Simulation summary

orthorhombic KTl2F7 (Cmmm, No. 65); r2SCAN shifted to the HSE06 gap; refractive index n (λ → ∞) 1.58; high-frequency dielectric constant ε_∞ 2.48; refractive index at a wavelength of 589 nm 1.60; birefringence in the long-wavelength limit 0.027; birefringence at 589 nm 0.033; reciprocal dispersive power 33
rhombohedral In2HfBr6 (R-3, No. 148); r2SCAN+rVV10 shifted to the HSE06 gap; refractive index n (λ → ∞) 2.20; high-frequency dielectric constant ε_∞ 4.85; refractive index at a wavelength of 589 nm 2.32; birefringence in the long-wavelength limit 0.064; birefringence at 589 nm 0.085; reciprocal dispersive power 13
rhombohedral CaCd3Br8 (R-3m, No. 166); r2SCAN+rVV10 shifted to the HSE06 gap; refractive index n (λ → ∞) 1.94; high-frequency dielectric constant ε_∞ 3.75; refractive index at a wavelength of 589 nm 1.99; birefringence in the long-wavelength limit 0.029; birefringence at 589 nm 0.031; reciprocal dispersive power 27
monoclinic LuBiO4 (C2/c, No. 15); r2SCAN shifted to the HSE06 gap; refractive index n (λ → ∞) 2.31; high-frequency dielectric constant ε_∞ 5.36; refractive index at a wavelength of 589 nm 2.57; birefringence in the long-wavelength limit 0.147; birefringence at 589 nm 0.238; energy at which direct absorption first reaches 1 per micrometre 2.15 eV
monoclinic Cs4HClF2 (P2/m, No. 10); r2SCAN+rVV10 shifted to the HSE06 gap; refractive index n (λ → ∞) 1.60; high-frequency dielectric constant ε_∞ 2.55; refractive index at a wavelength of 589 nm 1.62; birefringence in the long-wavelength limit 0.011; birefringence at 589 nm 0.012; reciprocal dispersive power 36
orthorhombic AgSe3I (Pmna, No. 53); r2SCAN+rVV10 shifted to the HSE06 gap; refractive index n (λ → ∞) 2.72; high-frequency dielectric constant ε_∞ 7.39; refractive index at a wavelength of 589 nm 3.07; birefringence in the long-wavelength limit 0.513; birefringence at 589 nm 0.718; energy at which direct absorption first reaches 1 per micrometre 2.53 eV
monoclinic ZrTi2O6 (Cm, No. 8); r2SCAN shifted to the HSE06 gap; refractive index n (λ → ∞) 2.20; high-frequency dielectric constant ε_∞ 4.84; refractive index at a wavelength of 589 nm 2.26; birefringence in the long-wavelength limit 0.068; birefringence at 589 nm 0.077; reciprocal dispersive power 27
orthorhombic KAg2NbSe4 (Ama2, No. 40); r2SCAN+rVV10 shifted to the HSE06 gap; refractive index n (λ → ∞) 2.47; high-frequency dielectric constant ε_∞ 6.12; refractive index at a wavelength of 589 nm 2.79; birefringence in the long-wavelength limit 0.080; birefringence at 589 nm 0.094; energy at which direct absorption first reaches 1 per micrometre 2.33 eV
monoclinic NaPbF5 (C2/c, No. 15); r2SCAN shifted to the HSE06 gap; refractive index n (λ → ∞) 1.47; high-frequency dielectric constant ε_∞ 2.15; refractive index at a wavelength of 589 nm 1.48; birefringence in the long-wavelength limit 0.064; birefringence at 589 nm 0.069; reciprocal dispersive power 41
monoclinic Rb3LiPu2S6 (C2/m, No. 12); r2SCAN+rVV10 shifted to the HSE06 gap; refractive index n (λ → ∞) 2.30; high-frequency dielectric constant ε_∞ 5.30; refractive index at a wavelength of 589 nm 2.71; birefringence in the long-wavelength limit 0.294; birefringence at 589 nm 0.759; energy at which direct absorption first reaches 1 per micrometre 1.85 eV
rhombohedral Sr3Pb3SnS8 (R-3m, No. 166); r2SCAN+rVV10 shifted to the HSE06 gap; refractive index n (λ → ∞) 2.50; high-frequency dielectric constant ε_∞ 6.24; refractive index at a wavelength of 589 nm 2.69; birefringence in the long-wavelength limit 0.076; birefringence at 589 nm 0.095; energy at which direct absorption first reaches 1 per micrometre 2.61 eV
monoclinic LiSr2CeSe4 (P2/m, No. 10); r2SCAN+rVV10 shifted to the HSE06 gap; refractive index n (λ → ∞) 2.18; high-frequency dielectric constant ε_∞ 4.74; refractive index at a wavelength of 589 nm 2.26; birefringence in the long-wavelength limit 0.062; birefringence at 589 nm 0.076; energy at which direct absorption first reaches 1 per micrometre 3.98 eV